We ran rev-vdW-DF2 on TeP₂O₆F₂ (P3̄) and found that its unit cell volume (11 atoms) is 158.4 Å³.
We ran PET-OMat-S (machine-learned potential) on NbNi₂Pt₃Al₂ (P3m1) and found that its unit cell volume is 117.9 Å³ and its number of atoms in the cell is 8.